Computed values

When a magnesium-for-yttrium substitution in Al7N8Y in Cm, monoclinic (at the chemical potential limit most favorable to the defect) is calculated with r2SCAN with HSE06 band edges (remark: further charges may be stable; Its formation energy is below zero at every Fermi level, so either the crystal takes up this defect in bulk, or a competing phase that would limit it isn't listed), the formation energy E_f of the defect with charge 0 for a Fermi level at the top of the valence band is -0.21 eV and the formation energy E_f of the defect with charge -1 for a Fermi level at the top of the valence band is 0.68 eV.
We ran r2SCAN+rVV10 on La4O2Sb3Sr2 in I4/mmm, tetragonal and found that its bare intraband plasma frequency ħω_p is 2.37 eV, its minimum unscreened plasma energy over polarizations is 0.28 eV, its lowest-energy plasmon is 12.25 eV, its absorptance averaged over the solar spectrum in the opaque limit is 65 %, its visible light transmittance of a 10 nm film is 58 % and its hyperbolic bandwidth is 0.04 eV.
When Y2IrCu in P4/mmm is calculated with r²SCAN, the absorptive part of the interband relative permittivity at 3 eV is 9.7 and the absorptive part of the interband relative permittivity at 5 eV is 11.
We ran GGA-PBEsol on As3Ga4InN2 in R3m, rhombohedral (-2.4% [11-20] uniaxial strain) and found that its average volume per atom is 18.7 Å3/atom.
We ran r2SCAN+rVV10 on TlPb2InCl8 in P2/m and found that its formation energy per atom is -1.35 eV atom⁻¹.
We ran r²SCAN on PrVO4 in I41/amd (at 600 K) and found that its median free path of the heat carriers is 21 nm, its thermal-conductivity-weighted median phonon group velocity is 3.5 km/s and its median relaxation time τ of the heat carriers is 5.3 ps.
We ran SevenNet-0 (machine-learned potential) on a titanium-for-silver substitution in chalcopyrite AgGaTe2 (1-in-8 replacement) and found that its substitution energy is -0.05 eV.
We ran AK13 on Cd2HgSe5Zn2 in R3m, rhombohedral and found that its CBM effective mass is 0.17 m₀.
When Ni2Pd2Pt5 in C2/m, monoclinic is calculated with r²SCAN, the formation energy per atom is -0.07 eV atom⁻¹.
We ran PET-OMat-S (machine-learned potential) on FePdSb in P4/nmm, tetragonal (remark: without LO-TO splitting) and found that its highest-frequency Γ mode without LO–TO splitting is 229 cm-1.
We ran r²SCAN on LaGdZn2As2O2 in P4mm and found that its ab-plane hole mass is 0.30 m₀ and its hole effective mass along [001] is 1.9 m₀.
We ran r²SCAN on Au8Ga3La3 in C2/m, monoclinic and found that its formation energy per atom is -0.73 eV atom⁻¹.
When Fe2(C2O4)(HPO4)2·4H2O in P21/c, monoclinic is calculated with r2SCAN+U+rVV10, the Fe 3d electron count per atom (filled states) is 5.6, the DOS-weighted average of E − E_VBM over occupied Fe 3d states is -5.57 eV, the H 1s electron count per atom (filled states) is 0.4, the DOS-weighted average of E − E_VBM over occupied H 1s states is -7.03 eV, the C 2p electron count per atom (filled states) is 1.8 and the DOS-weighted average of E − E_VBM over occupied C 2p states is -6.34 eV.
When B2O3 in P63/m, hexagonal is calculated with r²SCAN, the density is 2.00 g/cc, the formation energy with respect to competing phases is 27 meV atom⁻¹ and the cohesive energy Ec is 6.70 eV atom⁻¹. As measured, B2O3 (amorphous) has a density of 1850 kg/m³, or 1.85 g/cm³. As measured, B2O3 (phase not stated) has a cohesive energy of 3145.7 kJ/mol (298.15 K, enthalpy of atomisation at 298 K).
We ran r2SCAN+rVV10 on Br3ClF2Tl6 in C2/m, monoclinic and found that its ⟨V_Bader⟩(Tl) is 30.0 Å³, its ⟨V_Bader⟩(Br) is 36.6 Å³, its ⟨V_Bader⟩(Cl) is 29.7 Å³ and its ⟨V_Bader⟩(F) is 15.7 Å³.
We ran r2SCAN+rVV10 on C2H9N4NaO3S in P-1 and found that its elastic stiffness C44 is 16.8 GPa, its elastic stiffness C55 is 4.8 GPa, its elastic stiffness C66 is 7.2 GPa, its elastic stiffness C14 is -0.7 GPa, its elastic stiffness C15 is 0.0 GPa and its elastic stiffness C16 is 4.3 GPa.
We ran LDA on AlGaS6Zn3 in R3m, rhombohedral and found that its average volume per atom is 18.6 Å3/atom.
We ran BEEF-vdW on La2CoIrGe2 in P-4m2 and found that its theoretical band gap is 0.00 eV.
We ran HSE06 on Ca5N6Si2 in C2/c, monoclinic and found that its theoretical band gap is 3.34 eV.
When Co9DyLu2 in R-3m, rhombohedral is calculated with r²SCAN (remark: 4f moments left out), the largest local moment is 1.86 Bohr magnetons, the saturation magnetisation μ_0M_s is 0.87 T, the magnitude of the spin polarization at the Fermi level is 61 % and the ferromagnetic stabilization energy relative to the lowest competing magnetic order is 63 meV per magnetic atom.
When Al2Ba2Si3 in C2/m, monoclinic is calculated with r²SCAN, the mean imaginary part of the interband dielectric function from 800 to 2500 nm is 10.
When Ag2F7MgSc in Imm2, orthorhombic is calculated with r²SCAN, the spontaneous polarization Ps is 3.3 μC/cm2, the switching energy barrier ΔE (upper limit) is 0.3 meV atom⁻¹, the polar double-well depth (upper bound) is 0.3 meV atom⁻¹, the upper bound on the theoretical polarization switching field is 1.6 MV/cm and the total-energy difference E(nonpolar reference) − E(polar) is 0.3 meV atom⁻¹.
We ran r²SCAN on MgNbZn2 in P4/mmm, tetragonal and found that its NN Mg–Zn separation is 2.79 Å and its NN Nb–Zn separation is 2.80 Å.
We ran r2SCAN+D3(BJ) on a two-dimensional structure of CuF3 in C2/m, monoclinic (1L) and found that its magnetic moment per atom is 0.50 Bohr magnetons per atom.